Computed values

| formula | space group | theory | remark | result |
|---|---|---|---|---|
| MgSn<sub>2</sub>As<sub>2</sub> | No. 166 | r2SCAN+rVV10 | - | cell volume V (hexagonal axes, 15 atoms) 355.8 Å³ |
| OsRuAs<sub>4</sub> | No. 10 | GGA-PBE | - | cell volume V (6 atoms) 103.7 Å³; volume per atom 17.28 Å³ |
| Sr<sub>2</sub>CrO<sub>4</sub> | No. 71 | r2SCAN+U | - | cell volume V 182.4 Å³; number of formula units Z 2 |
| Bi<sub>2</sub>LuAlO<sub>6</sub> | No. 123 | MACE-MPA-0 (machine-learned potential) | - | cell volume V (Z = 1) 131.4 Å³ |
| tetragonal Pt₆IrFe | No. 139 | PET-OMat-S (machine-learned potential) | - | cell volume V 241.3 Å³; number of atoms in the cell 16; volume per atom 15.08 Å³ |
| CsRbLi<sub>2</sub>BrCl<sub>3</sub> | No. 8 | HSE06 hybrid DFT | - | cell volume V 481.8 Å³; number of atoms in the cell 16; volume per atom 30.11 Å³ |
| GeSi3 | R3m | GFN1-xTB (tight binding) | - | cell volume V (hexagonal axes) 270.3 Å³; number of formula units Z 3 |
| Ba<sub>2</sub>ZrTiO<sub>6</sub> | No. 38 | rigid-ion Morse (force field) | doubtful | cell volume V 277.1 Å³; number of formula units Z 2 |
| WCu<sub>2</sub>Al | No. 123 | r2SCAN meta-GGA | - | cell volume V 52.48 Å³; number of formula units Z 1 |
| Mn<sub>5</sub>(TeO<sub>3</sub>)<sub>4</sub>Cl<sub>2</sub> | No. 14 | r2SCAN+U+rVV10 | - | cell volume V (46 atoms) 713.9 Å³ |
| Sc<sub>3</sub>Cu<sub>2</sub>Zn | No. 123 | HSE06 hybrid DFT | - | cell volume V (6 atoms) 107.5 Å³ |
| cubic IrZrSr₂O₆ | No. 225 | r2SCAN meta-GGA | - | cell volume V 526.4 Å³; number of atoms in the cell 40 |
| Ti2Ta5 | I4/mmm | r2SCAN meta-GGA | - | cell volume V (14 atoms) 249.3 Å³ |
| LaNi<sub>3</sub>Mn<sub>4</sub>O<sub>12</sub> | No. 204 | r2SCAN meta-GGA | - | cell volume V 390.0 Å³; number of formula units Z 2 |
| LiCu<sub>2</sub>Ga | No. 194 | r2SCAN meta-GGA | - | cell volume V 109.8 Å³; number of atoms in the cell 8 |
| V5Pd | Cmmm | r2SCAN+rVV10 | - | cell volume V (Z = 2) 159.8 Å³ |